Task: estimate the r2SCAN, on the structure from B3LYP result for orthorhombic Cu$_{2}$SiSe$_{2}$S (Cmc2$_{1}$).
Answer: optical relative permittivity at the r²SCAN level 8.76